DFT-PBEsol gives TaVBa₂O₆ [P4/mmm, No. 123] a cell volume V (10 atoms) of 130.5 Å³.

DFT-HSE06 predicts that ZnLiKO₂ [I4̄m2, No. 119] has a cell volume V of 134.0 Å³, a number of formula units Z of 2 and a volume per atom of 13.40 Å³.

DFT-r2SCAN gives Rb2MnSe4 [I-42d] a cell volume V of 949.2 Å³ and a number of formula units Z of 4.

DFT-HSE06 predicts that LiSrP [P63/mmc] has a cell volume V (Z = 2) of 132.4 Å³.

DFT-r2SCAN predicts that PbZr₄C₃ [R3̄m, No. 166] has a cell volume V (hexagonal axes, Z = 3) of 381.4 Å³ and a volume per atom of 15.89 Å³.

r2SCAN+rVV10 predicts that BaSrErTaO6 [Cm] has a cell volume V of 286.2 Å³, a number of atoms in the cell of 20 and a volume per atom of 14.31 Å³.

r2SCAN+SOC predicts that Al₄Ta₂Sc [I4/mmm, No. 139] has a cell volume V (14 atoms) of 246.9 Å³.

DFT-PBEsol predicts that Bi₂NbTa [Imm2, No. 44] has a cell volume V of 178.8 Å³ and a number of formula units Z of 2.

DFT (LDA) gives YSH [P63/mmc] a cell volume V (6 atoms) of 84.87 Å³.

DFT-r2SCAN predicts that ZrHfCe₂N₄ [P2/m, No. 10] has a cell volume V of 109.2 Å³ and a number of formula units Z of 1.

HSEsol gives gamma-InSe [R3m, No. 160] a cell volume V (hexagonal axes, 12 atoms) of 352.4 Å³.

DFT-r2SCAN predicts that Zn₂Au₃Mg₃ [Immm, No. 71] has a cell volume V of 269.6 Å³ and a number of formula units Z of 2.

DFT-r2SCAN gives Cu₂NaKS₂ [Imm2, No. 44] a cell volume V of 475.5 Å³ and a number of formula units Z of 4.

DFT (LDA) predicts that ZnSiN₂ [P6̄m2, No. 187] has a cell volume V (Z = 1) of 44.63 Å³ and a volume per atom of 11.16 Å³.

DFT-r2SCAN predicts that RhMg₂Sc [I4/mmm, No. 139] has a cell volume V of 308.8 Å³, a number of atoms in the cell of 16 and a volume per atom of 19.30 Å³.

rVV10 predicts that MoTi₂S₂Se₄ [P3m1, No. 156] has a cell volume V (Z = 1) of 196.6 Å³ and a volume per atom of 21.84 Å³.

DFT-HSE06 predicts that Pt₂NiFe [P1̄, No. 2] has a cell volume V (8 atoms) of 111.6 Å³.

DFT-PBEsol gives Al₄Cu₂Pt [Cmmm, No. 65] a cell volume V of 202.7 Å³ and a number of atoms in the cell of 14.

DFT-PBEsol gives Zr₂N [P4₂/mnm, No. 136] a cell volume V of 94.44 Å³, a number of formula units Z of 2 and a volume per atom of 15.74 Å³.

DFT-HSE06 gives MgLiNaSiTe₄ [I4̄, No. 82] a cell volume V of 516.0 Å³ and a number of formula units Z of 2.

r2SCAN+rVV10 gives C₁₂H₉BrN₄O [P1̄, No. 2] a cell volume V of 552.4 Å³, a number of formula units Z of 2 and a volume per atom of 10.23 Å³.

DFT-PBE gives Al₄PbIn [P2/m, No. 10] a cell volume V of 130.5 Å³, a number of formula units Z of 1 and a volume per atom of 21.74 Å³.

DFT-PBEsol predicts that In₄Se [P4̄2₁c, No. 114] has a cell volume V of 254.7 Å³ and a number of formula units Z of 2.

DFT-HSE06 predicts that AuIrTi₄ [P4/mmm, No. 123] has a cell volume V of 96.33 Å³ and a number of atoms in the cell of 6.

PET-OMat-S+D3(BJ) (machine-learned potential) predicts that GaIn₃SeS₃ [Pm, No. 6] has a cell volume V of 205.9 Å³, a number of formula units Z of 1 and a volume per atom of 25.74 Å³.

PET-OMAD-S (machine-learned potential) predicts that Rb4HClBr2 [P2/m] has a cell volume V (Z = 1) of 286.1 Å³.

DFT-r2SCAN gives Ba3Nb2O8 [C2/m] a cell volume V of 904.3 Å³ and a number of atoms in the cell of 52.

rev-vdW-DF2 predicts that Zn₄Si₂O₇(OH)₂·H₂O [Imm2, No. 44] has a cell volume V of 467.6 Å³ and a number of atoms in the cell of 40.

DFT (LDA) predicts that Al₂PdLi [Fm3̄m, No. 225] has a cell volume V of 215.8 Å³ and a number of formula units Z of 4.

DFT-r2SCAN predicts that Ga₅AlN₆ [P3m1, No. 156] has a cell volume V of 137.9 Å³ and a number of atoms in the cell of 12.

DFT-HSE06 gives AgLa₂As₂O [C2/m, No. 12] a cell volume V (24 atoms) of 537.2 Å³ and a volume per atom of 22.38 Å³.

DFT-PBE predicts that Rh₂CeSi₂ [I4/mmm, No. 139] has a cell volume V (Z = 2) of 169.5 Å³ and a volume per atom of 16.95 Å³.